GGA-PBE predicts that CuAu-ordered Al0.5Ga0.5N has a unit cell volume (4 atoms) of 44.79 Å³ and a volume per atom of 11.20 Å³. HISS+SOC predicts that IrPd2AgO6 [No. 146] has a unit cell volume (hexagonal axes) of 359.5 Å³ and a number of formula units Z of 3. TM predicts that NbMoC2 [No. 194] has a unit cell volume of 87.61 Å³ and a number of formula units Z of 2. r2SCAN+SOC predicts that CaZnGa3 [I4mm] has a unit cell volume of 190.8 Å³, a number of formula units Z of 2 and a volume per atom of 19.08 Å³. r²SCAN gives Hf4N5 [No. 12] a unit cell volume of 229.3 Å³ and a number of formula units Z of 2. r2SCAN0 gives cotunnite-type tin dichloride [No. 62] a unit cell volume (12 atoms) of 337.9 Å³. GGA-PBEsol gives dipotassium monoxide (K2O) [No. 136] a unit cell volume of 152.4 Å³, a number of formula units Z of 2 and a volume per atom of 25.40 Å³. PET-OMat-S+D3(BJ) (machine-learned potential) gives KScS2 [P-3m1] a unit cell volume of 90.26 Å³ and a number of formula units Z of 1.